DFT results

SnGaBr₅ (space group Immm); SevenNet-l3i5 (machine-learned potential); softest optical mode frequency at q = 0 (negative if unstable): -47.15 cm-1
anatase (TiO₂), N–Mg complex (N_O–Mg_Ti); HSE06 hybrid DFT; magnetic moment (q = +2): 1 μB; magnetic moment (q = 0): 1 μB; magnetic moment (q = -3): 0 μB
KGaOS (space group Pmc2₁); r2SCAN shifted to the HSE06 gap; static index of refraction (electronic only): 1.86; high-frequency dielectric constant ε_∞: 3.47; real part of the complex refractive index at 589 nm: 1.91; zero-frequency electronic birefringence Δn(0): 0.178; birefringence at 589 nm: 0.214; V_d: 23
Al₆As₄O₁₅ (space group C2/c); r2SCAN meta-GGA; D_calc: 3.61 g/cm^3; crystal binding energy relative to isolated atoms: 5.49 eV atom⁻¹
ZnSnF6 (space group P-31c); r2SCAN meta-GGA; in-plane (ab) hole effective mass: 7.7 m₀; hole mass parallel to the c-axis: 3.1 m₀
BaLaTiNbO₆ (space group P-43m), double counting: following, bands: r2scan, kelvin: 600; r2SCAN+DMFT at 600 K; DMFT magnetic-ion character of the band-edge states (lesser of the two edge values, 0 if there is no gap or a broad band defines it): 0.00 %
ordered Mg₀.₈Zn₀.₂Se (space group R3m); PET-MAD-S 1.6 (machine-learned potential); volume per atom: 25.6 Å³ per atom
MgSi (space group P2₁/m), Co in dilute solid solution; DFT (PBEsol); solution energy of Co: -0.01 eV; enthalpy of solution of Co at saturation: 1.73 eV; ΔV per Co atom: -3.9 Å^3
ordered TaPtAl₀.₅In₀.₅ (space group P-4m2); r2SCAN meta-GGA; conduction-band effective mass: 0.23 m₀
ReAlSi (space group P4/nmm); DFT (PBEsol); softest optical mode frequency at q = 0 (negative if unstable): 138.7 cm-1; κ_l,avg (300 K): 21.05 W/mK; lattice thermal conductivity κ_⊥ (normal to c) at 300 K: 23.64 W/mK; c-axis lattice thermal conductivity at 300 K: 15.86 W/mK; isotopically pure lattice thermal conductivity κ_pure at 300 K, averaged over x, y and z: 21.28 W/mK
BaMg₂SeS₂ (space group Immm), +1.5% uniaxial strain along [001]; DFT (PBEsol) (remark: without LO-TO splitting); ω_max(Γ): 289 cm-1
Ge₉C (space group R3m), +1.6% uniaxial strain along [0001], other dimensions held; r2SCAN meta-GGA; softest optical mode frequency at q = 0 (negative if unstable): 51.30 cm-1
SrNb₂S₄ (space group Pbcm); r2SCAN meta-GGA; mean Sr Bader volume: 20.0 Å^3; mean Nb Bader volume: 13.6 Å^3; mean S Bader volume: 25.3 Å^3
Ti₂RuIn (space group P4/mmm); r2SCAN meta-GGA; unscreened plasma energy of the conduction electrons: 3.33 eV; smallest eigenvalue of the unscreened plasma frequency tensor: 3.17 eV; lowest bulk plasmon energy: 13.35 eV; solar absorptance at zero transmittance: 44 %; visible light transmittance of a 10 nm film: 17 %; width of the photon-energy range with hyperbolic dispersion: 0.00 eV
In4Ge (space group C2/m); r2SCAN meta-GGA; electron occupation of the 5s subshell per indium atom: 1.3; centre of gravity of the occupied In 5s states with respect to the Fermi energy: -4.70 eV; electron occupation of the 5p subshell per indium atom: 1.7; centre of gravity of the occupied In 5p states with respect to the Fermi energy: -3.66 eV; electron occupation of the 4s subshell per germanium atom: 1.7; centre of gravity of the occupied Ge 4s states with respect to the Fermi energy: -7.46 eV
Pb₂VBr₆ (space group R-3); r2SCAN+U+rVV10 shifted to the HSE06 gap; calculated offset of the absorption onset above the band gap: 0.59 eV; direct-transition absorption onset at α = 10 × 10⁴ cm⁻¹: 4.33 eV; α_dir(589 nm): 0.00 per μm; ideal solar cell efficiency η (thickness L = 0.5 μm, direct absorption): 3.4 %